DFT results

At the PBEsol level, lead replacing tungsten in WB (tungsten monoboride) (C2/c, no. 15) (substitution level 1/14) shows a substitutional energy of 7.01 eV. At the PBEsol level, silver replacing iridium in AlIr2Y3Mg3 (P31m, no. 157) (substitution level 1/6) shows a substitutional energy of 0.62 eV. At the r2SCAN+D3(BJ) level, Sn substituting for In in In2Bi2Te5 (P-3m1) (1 in 8) shows a substitutional energy of 0.13 eV. According to r²SCAN, iron replacing tin in Sr2SnO4 (strontium orthostannate) (P4_2/ncm, no. 138) (substitution level 1/4) has a substitutional energy of 1.36 eV. According to BLYP, nickel replacing lead in clausthalite (lead selenide) (substitution level 1/16) (remark: doubtful: it includes the strain energy of another functional's geometry) has a substitutional energy of 1.74 eV. At the r2SCAN+SOC level, iodine replacing tellurium in CuSbTe (P2_13, no. 198) (substitution level 1/8) (remark: doubtful: it includes the strain energy of another functional's geometry) shows a substitutional energy of 0.36 eV. At the BEEF-vdW level, zinc replacing magnesium in Pd9HfMg2 (P4/mmm, no. 123) (substitution level 1/4) shows a substitutional energy of 0.67 eV. According to optPBE-vdW, tellurium replacing selenium (site 2 of 3) in Zn4Cd2S3Se3 (Pmm2, no. 25) (substitution level 1/6) has a substitutional energy of 0.63 eV. According to SevenNet-l3i5 (machine-learned potential), tantalum replacing titanium in PtFeTi2 (P4/mmm, no. 123) (substitution level 1/16) has a substitutional energy of 0.57 eV. At the BLYP level, cadmium replacing tantalum in 6H-Ta2Ba4O9 (P6_3/m, no. 176) (substitution level 1/4) (remark: doubtful: it includes the strain energy of another functional's geometry) shows a substitutional energy of 12.31 eV. According to PBEsol, gold replacing silver in AgZr4 (I4/mmm, no. 139) (substitution level 1/5) has a substitutional energy of -0.97 eV. At the PET-OMAD-S (machine-learned potential) level, gold replacing rhodium (13-fold site) in Rh3Sc2Y (P4/mmm, no. 123) (substitution level 1/12) shows a substitutional energy of 0.34 eV.